ScSb2 (space group I4/mcm) was studied in DFT-r2SCAN, where its formation enthalpy equals -0.60 eV/atom. BaPb2Sb2 (space group R-3m) was studied in r2SCAN+rVV10, where its average Bader volume of Ba equals 29.6 Å³, its average Bader volume of Pb equals 32.7 Å³ and its average Bader volume of Sb equals 43.2 Å³. Within r2SCAN with HSE06 band edges, the crystalline OsTi–Al2O3 interface (remark: a learned potential made the glass; doubtful) is found to have a Schottky barrier Φp of 4.162 eV. Within r2SCAN + SOC, Na2BeGeS4 (space group I-4) is found to have a spin-orbit-induced spin splitting in the valence band of 0.00 meV and a conduction band spin-splitting energy of 0.00 meV. Within DFT-r2SCAN, BaAgF4 (space group Cmcm) is found to have an interband part of Im ε(ω) at a photon energy of 3 eV of 0.01 and an interband part of Im ε(ω) at a photon energy of 5 eV of 0.33. Within Boltzmann equation in r2SCAN, Mg2NiTa2O8 (space group C2/c) (remark: without scattering by spins) is found to have a ratio of maximum to minimum directional lattice thermal conductivity at 300 K from the Boltzmann transport equation with the r2SCAN functional of 1.36, a κ_lat along the lowest-conductivity axis (T = 300 K, BTE, r²SCAN) of 4.79 W m⁻¹ K⁻¹, a κl,avg (300 K, phonon BTE, r2SCAN) of 5.46 W m⁻¹ K⁻¹ and a mean phonon thermal conductivity κph at 300 K and 50 nm grain size calculated with the r2SCAN functional of 3.2 W m⁻¹ K⁻¹. Within r2SCAN+U, Li6NiCo(CO3)2(PO4)2 (space group Pm) is found to have a TCW of -15 K. Sc2Y2GaAs5 (space group R-3m) was studied in DFT-HSE06, where its density of states within about 0.2 eV of the Fermi energy equals 0.116 states/eV per atom. Ba3PbNiCrRe2O12 (space group R3m) was studied in DFT-r2SCAN, where its largest atom-resolved magnetic moment equals 2.22 Bohr magnetons, its magnetization equals 0.09 T, its modulus of the electron spin polarization P(EF) equals 100 % and its energy gain of the FM state over the most stable alternative spin configuration equals -11 meV per magnetic atom. Within DFT-HSE06, Cd3SnSeTe3 (space group P4/mmm) is found to have a cell volume per atom of 27.8 Å³/atom. Within DFT-HSE06, Na2Ni(PO4)F (space group P2_1/c) is found to have a highest Ni on-site moment magnitude within atom-centered spheres of 1.75 Bohr magnetons. Within DFT-HSE06, the (1 0 0) surface of Cu2ZnSiTe2S2 (space group C2) (outermost layer a half-occupied layer of Cu, subsurface Te, from the bulk band edges) is found to have an E_vac − E_VBM of 5.04 eV.